{"formula": "ZnRhY", "sg": "#189", "xc": "r²SCAN", "plasma frequency ωp [eV]": 3.71, "root-mean-square Fermi velocity [×10⁵ m/s]": 4.64, "resistivity–mean free path product (ρλ) [×10⁻¹⁶ Ω m²]": 18.4, "lowest Drude plasma frequency [eV]": 3.67, "ωp,max [eV]": 3.80, "resistivity–mean free path product along the best axis [×10⁻¹⁶ Ω m²]": 15.5}
{"formula": "MnTi4S8", "sg": "C2/m", "xc": "r²SCAN", "plasma frequency ωp [eV]": 1.76, "root-mean-square Fermi velocity [×10⁵ m/s]": 2.81, "resistivity–mean free path product (ρλ) [×10⁻¹⁶ Ω m²]": 48.2, "lowest Drude plasma frequency [eV]": 0.93, "ωp,max [eV]": 2.61, "resistivity–mean free path product along the best axis [×10⁻¹⁶ Ω m²]": 23.8}
{"formula": "In₃MgBa₂", "sg": "#69", "xc": "r²SCAN", "plasma frequency ωp [eV]": 2.04, "root-mean-square Fermi velocity [×10⁵ m/s]": 3.89, "resistivity–mean free path product (ρλ) [×10⁻¹⁶ Ω m²]": 48.9, "lowest Drude plasma frequency [eV]": 1.79, "ωp,max [eV]": 2.27, "resistivity–mean free path product along the best axis [×10⁻¹⁶ Ω m²]": 42.6}
{"formula": "K2Cr2TiTe6", "sg": "C2/m", "xc": "r2SCAN+rVV10", "plasma frequency ωp [eV]": 0.39, "root-mean-square Fermi velocity [×10⁵ m/s]": 1.81, "resistivity–mean free path product (ρλ) [×10⁻¹⁶ Ω m²]": 751, "lowest Drude plasma frequency [eV]": 0.05, "ωp,max [eV]": 0.49, "resistivity–mean free path product along the best axis [×10⁻¹⁶ Ω m²]": 497}
{"formula": "CoLaSi₂", "sg": "#166", "xc": "r²SCAN", "plasma frequency ωp [eV]": 3.27, "root-mean-square Fermi velocity [×10⁵ m/s]": 4.32, "resistivity–mean free path product (ρλ) [×10⁻¹⁶ Ω m²]": 21.3, "lowest Drude plasma frequency [eV]": 2.04, "ωp,max [eV]": 3.74, "resistivity–mean free path product along the best axis [×10⁻¹⁶ Ω m²]": 17.0}
{"formula": "IrTh₂I₂", "sg": "#12", "xc": "r2SCAN+rVV10", "plasma frequency ωp [eV]": 2.32, "root-mean-square Fermi velocity [×10⁵ m/s]": 3.60, "resistivity–mean free path product (ρλ) [×10⁻¹⁶ Ω m²]": 33.6, "lowest Drude plasma frequency [eV]": 0.54, "ωp,max [eV]": 3.12, "resistivity–mean free path product along the best axis [×10⁻¹⁶ Ω m²]": 18.4}
{"formula": "La3Cu9Zn2", "sg": "Immm", "xc": "r²SCAN", "plasma frequency ωp [eV]": 3.71, "root-mean-square Fermi velocity [×10⁵ m/s]": 4.46, "resistivity–mean free path product (ρλ) [×10⁻¹⁶ Ω m²]": 16.9, "lowest Drude plasma frequency [eV]": 3.22, "ωp,max [eV]": 4.29, "resistivity–mean free path product along the best axis [×10⁻¹⁶ Ω m²]": 13.1}
{"formula": "CuAuAl", "sg": "C2/m", "xc": "r²SCAN", "plasma frequency ωp [eV]": 6.89, "root-mean-square Fermi velocity [×10⁵ m/s]": 10.2, "resistivity–mean free path product (ρλ) [×10⁻¹⁶ Ω m²]": 10.9, "lowest Drude plasma frequency [eV]": 6.31, "ωp,max [eV]": 7.59, "resistivity–mean free path product along the best axis [×10⁻¹⁶ Ω m²]": 8.94}
{"formula": "AuRuLa₄", "sg": "#15", "xc": "r²SCAN", "plasma frequency ωp [eV]": 2.03, "root-mean-square Fermi velocity [×10⁵ m/s]": 2.21, "resistivity–mean free path product (ρλ) [×10⁻¹⁶ Ω m²]": 28.6, "lowest Drude plasma frequency [eV]": 1.83, "ωp,max [eV]": 2.18, "resistivity–mean free path product along the best axis [×10⁻¹⁶ Ω m²]": 26.1}
{"formula": "Pd5Cu4Ag", "sg": "P4/mmm", "xc": "r²SCAN", "plasma frequency ωp [eV]": 5.35, "root-mean-square Fermi velocity [×10⁵ m/s]": 5.21, "resistivity–mean free path product (ρλ) [×10⁻¹⁶ Ω m²]": 11.7, "lowest Drude plasma frequency [eV]": 4.57, "ωp,max [eV]": 5.70, "resistivity–mean free path product along the best axis [×10⁻¹⁶ Ω m²]": 10.2}
{"formula": "LaAg2GeSi", "sg": "I4mm", "xc": "r²SCAN", "plasma frequency ωp [eV]": 4.22, "root-mean-square Fermi velocity [×10⁵ m/s]": 7.56, "resistivity–mean free path product (ρλ) [×10⁻¹⁶ Ω m²]": 21.6, "lowest Drude plasma frequency [eV]": 3.99, "ωp,max [eV]": 4.33, "resistivity–mean free path product along the best axis [×10⁻¹⁶ Ω m²]": 20.8}
{"formula": "Zn₂Pt₉Mn", "sg": "#123", "xc": "r²SCAN", "plasma frequency ωp [eV]": 5.13, "root-mean-square Fermi velocity [×10⁵ m/s]": 4.35, "resistivity–mean free path product (ρλ) [×10⁻¹⁶ Ω m²]": 8.97, "lowest Drude plasma frequency [eV]": 4.58, "ωp,max [eV]": 5.39, "resistivity–mean free path product along the best axis [×10⁻¹⁶ Ω m²]": 8.23}
{"formula": "Ga₃Au₂Sc₃", "sg": "#63", "xc": "r²SCAN", "plasma frequency ωp [eV]": 3.17, "root-mean-square Fermi velocity [×10⁵ m/s]": 3.96, "resistivity–mean free path product (ρλ) [×10⁻¹⁶ Ω m²]": 20.7, "lowest Drude plasma frequency [eV]": 2.54, "ωp,max [eV]": 4.00, "resistivity–mean free path product along the best axis [×10⁻¹⁶ Ω m²]": 13.1}
{"formula": "Bi₅Mg₇", "sg": "#12", "xc": "r2SCAN+rVV10", "plasma frequency ωp [eV]": 3.28, "root-mean-square Fermi velocity [×10⁵ m/s]": 9.44, "resistivity–mean free path product (ρλ) [×10⁻¹⁶ Ω m²]": 45.7, "lowest Drude plasma frequency [eV]": 0.75, "ωp,max [eV]": 5.57, "resistivity–mean free path product along the best axis [×10⁻¹⁶ Ω m²]": 16.2}
{"formula": "Nb3Ir5", "sg": "Cmmm", "xc": "r²SCAN", "plasma frequency ωp [eV]": 4.06, "root-mean-square Fermi velocity [×10⁵ m/s]": 4.14, "resistivity–mean free path product (ρλ) [×10⁻¹⁶ Ω m²]": 14.2, "lowest Drude plasma frequency [eV]": 3.79, "ωp,max [eV]": 4.20, "resistivity–mean free path product along the best axis [×10⁻¹⁶ Ω m²]": 13.6}
{"formula": "ZnAu₃Sc₂", "sg": "#164", "xc": "r²SCAN", "plasma frequency ωp [eV]": 4.14, "root-mean-square Fermi velocity [×10⁵ m/s]": 4.94, "resistivity–mean free path product (ρλ) [×10⁻¹⁶ Ω m²]": 15.1, "lowest Drude plasma frequency [eV]": 3.76, "ωp,max [eV]": 4.32, "resistivity–mean free path product along the best axis [×10⁻¹⁶ Ω m²]": 13.9}
{"formula": "AlCrMn₂", "sg": "#225", "xc": "r²SCAN", "plasma frequency ωp [eV]": 4.02, "root-mean-square Fermi velocity [×10⁵ m/s]": 3.52, "resistivity–mean free path product (ρλ) [×10⁻¹⁶ Ω m²]": 12.3, "charge-current spin polarization Pj [%]": 53}
{"formula": "Rh₂SmSi₂", "sg": "#139", "xc": "r²SCAN", "plasma frequency ωp [eV]": 4.32, "root-mean-square Fermi velocity [×10⁵ m/s]": 5.12, "resistivity–mean free path product (ρλ) [×10⁻¹⁶ Ω m²]": 15.3, "lowest Drude plasma frequency [eV]": 3.74, "ωp,max [eV]": 5.29, "resistivity–mean free path product along the best axis [×10⁻¹⁶ Ω m²]": 11.1}
{"formula": "Au5Sb", "sg": "P-62m", "xc": "r²SCAN", "plasma frequency ωp [eV]": 5.98, "root-mean-square Fermi velocity [×10⁵ m/s]": 9.71, "resistivity–mean free path product (ρλ) [×10⁻¹⁶ Ω m²]": 13.9, "lowest Drude plasma frequency [eV]": 5.52, "ωp,max [eV]": 6.81, "resistivity–mean free path product along the best axis [×10⁻¹⁶ Ω m²]": 11.7}
{"formula": "Sn₃Pd₂IrMg₃", "sg": "#189", "xc": "r²SCAN", "plasma frequency ωp [eV]": 4.26, "root-mean-square Fermi velocity [×10⁵ m/s]": 6.57, "resistivity–mean free path product (ρλ) [×10⁻¹⁶ Ω m²]": 19.7, "lowest Drude plasma frequency [eV]": 4.09, "ωp,max [eV]": 4.58, "resistivity–mean free path product along the best axis [×10⁻¹⁶ Ω m²]": 14.7}
{"formula": "Pd5Pt4Ge4", "sg": "I4/m", "xc": "r²SCAN", "plasma frequency ωp [eV]": 3.86, "root-mean-square Fermi velocity [×10⁵ m/s]": 5.92, "resistivity–mean free path product (ρλ) [×10⁻¹⁶ Ω m²]": 21.2, "lowest Drude plasma frequency [eV]": 3.21, "ωp,max [eV]": 4.91, "resistivity–mean free path product along the best axis [×10⁻¹⁶ Ω m²]": 14.0}
{"formula": "Ni₂MgCe₂", "sg": "#127", "xc": "r²SCAN", "plasma frequency ωp [eV]": 2.68, "root-mean-square Fermi velocity [×10⁵ m/s]": 2.09, "resistivity–mean free path product (ρλ) [×10⁻¹⁶ Ω m²]": 16.8, "lowest Drude plasma frequency [eV]": 2.67, "ωp,max [eV]": 2.70, "resistivity–mean free path product along the best axis [×10⁻¹⁶ Ω m²]": 16.7}
{"formula": "PtNi₈La₂Ca", "sg": "#166", "xc": "r²SCAN", "plasma frequency ωp [eV]": 2.52, "root-mean-square Fermi velocity [×10⁵ m/s]": 2.53, "resistivity–mean free path product (ρλ) [×10⁻¹⁶ Ω m²]": 21.2, "lowest Drude plasma frequency [eV]": 2.13, "ωp,max [eV]": 2.69, "resistivity–mean free path product along the best axis [×10⁻¹⁶ Ω m²]": 19.1}
{"formula": "Ni₄Y₃Si₄", "sg": "#71", "xc": "r²SCAN", "plasma frequency ωp [eV]": 2.72, "root-mean-square Fermi velocity [×10⁵ m/s]": 2.93, "resistivity–mean free path product (ρλ) [×10⁻¹⁶ Ω m²]": 21.2, "lowest Drude plasma frequency [eV]": 2.34, "ωp,max [eV]": 3.20, "resistivity–mean free path product along the best axis [×10⁻¹⁶ Ω m²]": 16.2}